Within GGA-PBEsol, Cu(NO3)2 (space group C2/c) is found to have a W (frontier d band) of 1.29 eV, a maximum hopping amplitude t_max of the frontier d bands of 0.153 eV, a dimensionality of the strong-hopping network of 2 and an on-site energy spread within the frontier d manifold of 0.00 eV.